Compound, Space group, Case, Functional, Remark, Result
La3ZnAlS7, P6_3, "Cr substituting for Zn (CrZn), in the growth environment that most promotes this defect", r²SCAN with HSE06 band edges, further charges may be stable, formation energy in the +2 charge state with the Fermi level at the valence band maximum -1.57 eV; formation energy in the +1 charge state with the Fermi level at the valence band maximum -1.58 eV; formation energy in the 0 charge state with the Fermi level at the valence band maximum 0.59 eV; formation energy in the -1 charge state with the Fermi level at the valence band maximum 2.73 eV; formation energy in the -2 charge state with the Fermi level at the valence band maximum 5.77 eV
CdIn4P4Se, R3m, "Se-on-P antisite (SeP), 3a position (0, 0, 0.05), optimal growth conditions for forming this defect", r²SCAN+rVV10 with HSE06 band edges, further charges may be stable, formation energy in the +1 charge state with the Fermi level at the valence band maximum -1.03 eV; formation energy in the 0 charge state with the Fermi level at the valence band maximum 0.21 eV
antifluorite Mg2C, -, "Cu substituting for Mg (CuMg), in the growth environment that most promotes this defect", r²SCAN with HSE06 band edges, further charges may be stable, formation energy in the -1 charge state with the Fermi level at the valence band maximum 2.54 eV
columbite-type ZnV2O6, -, "vacancy on the vanadium sublattice (v(V)), in the growth environment that most promotes this defect", r²SCAN with HSE06 band edges, -, formation energy in the +1 charge state with the Fermi level at the valence band maximum 5.01 eV; formation energy in the 0 charge state with the Fermi level at the valence band maximum 5.71 eV; formation energy in the -1 charge state with the Fermi level at the valence band maximum 7.76 eV; formation energy in the -2 charge state with the Fermi level at the valence band maximum 10.07 eV; formation energy in the -4 charge state with the Fermi level at the valence band maximum 14.93 eV; formation energy in the -5 charge state with the Fermi level at the valence band maximum 18.19 eV